Computed values

Sr2Ca2NiMnNb2O12 in Cc by r2SCAN → energy of the lowest non-altermagnetic order relative to the lowest altermagnetic order -1.9 meV per magnetic atom